Computed values

r²SCAN+rVV10 run on cubic antiperovskite Ca3PN(110) covered by fcc Pt(110) finished: shortest interfacial contact distance = 2.08 Å, interfacial dipole shift = 3.47 eV
PBEsol+DMFT at 600 K, paramagnetic run on IrMoO6 (P21/c, monoclinic) finished: DFT+DMFT mass enhancement factor = 1.00, Sommerfeld coefficient γ per formula unit from DMFT = 10.3 mJ/(mol K²), instantaneous on-site magnetic moment m_inst (DMFT) = 1.57 μ_B, long-time local moment from DMFT = 0.05 μ_B, energy gap from paramagnetic DMFT = 0.0 eV